Simulation summary

formula & space group & method & remark & result & measured \\
\hline
alpha-NaVO3 & C2/c & r2SCAN+U & - & D_calc 2.92 g cm⁻³ & density 2.91 g/cm³ (α, monoclinic, single crystal, directly measured) \\
Zn2Fe5V3 & #129 & r2SCAN & - & D_calc 7.33 g cm⁻³; energy above the convex hull of competing phases 30 meV/atom; cohesive energy of the solid 4.12 eV per atom; N(E_F) 0.39 per eV per atom & - \\
MAX-phase GaTi2N & - & r2SCAN & - & D_calc 5.78 g cm⁻³; energy above the convex hull of competing phases -41 meV/atom; cohesive energy of the solid 5.57 eV per atom; N(E_F) 0.41 per eV per atom & density 5.75 g/cm³ (hexagonal, from lattice parameters) \\
CdMg2As2 & #142 & r2SCAN & - & D_calc 4.24 g cm⁻³; energy above the convex hull of competing phases 16 meV/atom; cohesive energy of the solid 2.62 eV per atom & - \\
MoSc2N & #166 & r2SCAN & - & D_calc 5.47 g cm⁻³; energy above the convex hull of competing phases 280 meV/atom; cohesive energy of the solid 5.44 eV per atom; N(E_F) 0.78 per eV per atom & - \\
Ag2CdGeTe2Se2 & C2 & r2SCAN+rVV10 & - & D_calc 5.87 g cm⁻³; energy above the convex hull of competing phases 33 meV/atom; cohesive energy of the solid 3.02 eV per atom & - \\
La2Mn3ZnSn4 & P-4m2 & PBEsol & not the ground state & D_calc 7.309 g cm⁻³; mean distance to the closest neighbouring atom 2.799 Å; lattice parameter a 4.377 Å; unit cell dimension c 11.65 Å; average nearest-neighbor distance at the 5-coordinate Sn site 2.688 Å & - \\
Ge5Se4S & C2/m & r2SCAN+rVV10 & - & D_calc 5.05 g cm⁻³; energy above the convex hull of competing phases 8 meV/atom; cohesive energy of the solid 3.66 eV per atom & - \\
Ag5Au2 & I4/mmm & r2SCAN & - & D_calc 12.76 g cm⁻³; mean distance to the closest neighbouring atom 2.893 Å; lattice parameter a 2.922 Å; unit cell dimension c 28.45 Å; average nearest-neighbor distance at the 13-coordinate Au site 3.003 Å & - \\
CoMn5 & #65 & r2SCAN & - & D_calc 6.79 g cm⁻³ & - \\
amorphous 41.7Al2O3·25Ta2O5·33.3SiO2 & - & a learned potential & - & mass density ρ_m 4.326 g cm⁻³; total atomic number density 72.812 atoms/nm³; cation coordination number (average) 4.592 & - \\
SiCF8 & P-43m & rev-vdW-DF2 & - & D_calc 1.97 g cm⁻³; energy above the convex hull of competing phases 11 meV/atom & - \\
Pt9MnK2Si5 & #5 & PBEsol & - & D_calc 10.80 g cm⁻³; energy above the convex hull of competing phases 91 meV/atom; N(E_F) 0.26 per eV per atom & - \\
Sn5Te6 & #12 & r2SCAN+rVV10 & - & D_calc 6.38 g cm⁻³; energy above the convex hull of competing phases 16 meV/atom; cohesive energy of the solid 3.19 eV per atom; N(E_F) 0.45 per eV per atom & - \\
amorphous 51La2O3·49Nb2O5 & - & r2SCAN+rVV10 & a learned potential made the glass & material density 5.56 g cm⁻³ & - \\
ordered Cs0.75Li0.25Pb & #63 & r2SCAN & - & D_calc 5.94 g cm⁻³; energy above the convex hull of competing phases -19 meV/atom; cohesive energy of the solid 2.27 eV per atom & - \\
Bi2Sb2S3 & R-3m & HSE06+D3 & - & D_calc 6.95 g cm⁻³; energy above the convex hull of competing phases 55 meV/atom & - \\
Ba5As2OSe & #123 & HSE06 & - & D_calc 4.984 g cm⁻³; mean distance to the closest neighbouring atom 3.026 Å; lattice parameter a 5.059 Å; unit cell dimension c 12.13 Å; average nearest-neighbor distance at the 9-coordinate As site 3.573 Å & - \\
MgZnTe2 & P-4m2 & r2SCAN+rVV10 & - & D_calc 4.66 g cm⁻³; energy above the convex hull of competing phases 21 meV/atom; cohesive energy of the solid 2.89 eV per atom & - \\
CaMg2Te3 & Cmcm & r2SCAN & - & D_calc 3.800 g cm⁻³; mean distance to the closest neighbouring atom 2.853 Å; lattice parameter a 15.06 Å; lattice parameter b 8.741 Å; unit cell dimension c 6.258 Å; mean Mg–neighbor distance (4 nearest neighbors) 2.896 Å & - \\
ordered Mg0.5Cd0.5Sb2 & #5 & r2SCAN+rVV10 & - & D_calc 5.56 g cm⁻³; energy above the convex hull of competing phases 28 meV/atom; cohesive energy of the solid 2.52 eV per atom & - \\
TaTiCaLiO6 & #146 & r2SCAN & - & D_calc 5.49 g cm⁻³; energy above the convex hull of competing phases 47 meV/atom; cohesive energy of the solid 6.49 eV per atom & - \\
Bi2Cs3I6Cl3 & #164 & r2SCAN+rVV10 & - & D_calc 4.80 g cm⁻³; energy above the convex hull of competing phases 14 meV/atom; cohesive energy of the solid 2.76 eV per atom & - \\
GaTiMn2 & #123 & r2SCAN & - & D_calc 6.95 g cm⁻³; energy above the convex hull of competing phases 10 meV/atom; cohesive energy of the solid 3.77 eV per atom; N(E_F) 0.41 per eV per atom & - \\
amorphous Ge30Se20S50 & - & r2SCAN+rVV10 & a learned potential made the glass & material density 3.11 g cm⁻³ & - \\
IrCo3 & #166 & r2SCAN & - & D_calc 12.87 g cm⁻³; cohesive energy of the solid 5.27 eV per atom; N(E_F) 0.85 per eV per atom & - \\
amorphous 35.6GeO2·28.9SiO2·24.4TiO2·11.1Ta2O5 & - & r2SCAN+rVV10 & a learned potential made the glass & material density 4.197 g cm⁻³; tensile modulus 66.548 GPa; avg. CN of cations 4.489; bond length averaged over all bonds 1.789 Å; ΔE_f -2.638 eV per atom & - \\
Ti3Ca4O10 & #61 & r2SCAN & - & D_calc 3.88 g cm⁻³; energy above the convex hull of competing phases 8 meV/atom; cohesive energy of the solid 6.40 eV per atom & - \\
Mo3Ti2HfC6 & #193 & r2SCAN & - & D_calc 8.38 g cm⁻³; energy above the convex hull of competing phases 15 meV/atom; cohesive energy of the solid 7.14 eV per atom; N(E_F) 0.06 per eV per atom & - \\
TlEr3N & #221 & r2SCAN & - & D_calc 11.33 g cm⁻³; energy above the convex hull of competing phases -72 meV/atom; N(E_F) 0.36 per eV per atom & - \\
BiGeTe3 & #160 & r2SCAN+rVV10 & - & D_calc 7.16 g cm⁻³; energy above the convex hull of competing phases 90 meV/atom; cohesive energy of the solid 2.92 eV per atom; N(E_F) 0.61 per eV per atom & - \\
Cr5N6 & #193 & r2SCAN & - & D_calc 5.96 g cm⁻³ & - \\